First-principles data

* cubic Rb2AgLuF6 (Fm-3m, no. 225): LDA hole mass (harmonic mean over directions) 2.048 m_e
* monoclinic C5H8NO3PS (P21/c, no. 14), at 4.5 gigapascals: rVV10 (remark: doubtful: two programs disagree under rVV10) hole mass (harmonic mean over directions) 3.463 m_e